Calculated properties

Crystal & Symmetry & System & Functional & Remark & Result \\
\hline
Pnma SrZnO2(001) on P-3m1 La2O3(0001) & - & - & r2SCAN+rVV10 with HSE06 band edges & - & valence band lineup (SrZnO$_{2}$ measured from La$_{2}$O$_{3}$) 0.143 eV; conduction band lineup (SrZnO$_{2}$ measured from La$_{2}$O$_{3}$) -1.28 eV \\
Cd$_{2}$Sn$_{2}$As$_{2}$BiSb & C2 & 2 GPa & r2SCAN & - & lattice constant a 14.00 Å; unit-cell parameter b 6.195 Å; unit cell dimension c 6.387 Å; mass per unit volume 6.340 g/cm^3; average nearest-neighbour interatomic distance 2.672 Å; minimum first-shell distance around Sn 2.638 Å \\
CuAl(10$\bar{1}$) on a Sr$_{2}$Si(010) substrate & - & - & r2SCAN+rVV10 with HSE06 band edges & this method failed a lab check: a barrier's change between two metals on one substrate & Schottky barrier height for electrons 0.143 eV; Schottky barrier height for holes 0.649 eV \\
Bi$_{2}$MgBa & I4/mmm & - & r2SCAN & - & volume per atom 35 Å³/atom \\
wurtzite gallium nitride & - & N vacancy hopping, 3+ charge state & HSE06 & not checked against measurements & migration barrier for the second-shortest hop (3.18 Å) 2.58 eV \\
Ti2Mo2C3 & C2/m & - & HISS & - & volume per atom 11 Å³/atom \\
LiAlGe(110) on a NdAlO$_{3}$(11$\bar{2}$0) substrate & - & - & r2SCAN+rVV10 & - & W$_{sep}$ 1.39 J m-2; shortest distance across the interface 1.82 Å; interfacial dipole 0.570 eV \\
NbBiCa$_{2}$O$_{6}$ & Cmc2$_{1}$ & - & r2SCAN & signs depend on the cell's orientation & second-order NLO tensor element d$_{33}$ 2.77 pm/V; second-order NLO tensor element d$_{32}$ -1.39 pm/V; second-order NLO tensor element d$_{31}$ -1.33 pm/V \\